Simulation summary

Formula & Space group & Case & Method & Result \\
\hline
1T-TiS2 & - & Re incorporated on the Ti sublattice, 1 in 9 & r2SCAN+D3(BJ) & cell parameter a 3.362 Å; lattice constant c 5.729 Å; mean dopant-site bond length (CN = 6) 2.399 Å; relative variation of the volume per atom -1.857 % \\
Zr5NbRu4 & P4/mmm & - & r²SCAN & ε2^inter(3 eV) 19; ε2^inter(5 eV) 14 \\